formula; space group; method; volume [Å³ per atom]
ZnSiS; P3m1, no. 156; r2SCAN+rVV10; 16.2